DFT results

Within PBEsol+DMFT, tetragonal Ba2SrMnS5O (No. 107) is found to have a largest lasting moment of a d shell in the paramagnet of 2.890 μB and a largest instantaneous moment of a d shell of 3.170 μB.